Compound & Symmetry & Functional & Result \\
\hline
CdGe$_{3}$S$_{4}$ & No. 160 & PBEsol & conventional cell volume (hexagonal axes, Z = 3) 470.1 Å³ \\
A-type Y2O3 & P-3m1 & PBE+D3(BJ)-ATM & conventional cell volume 67.55 Å³; number of formula units Z 1; volume per atom 13.51 Å³ \\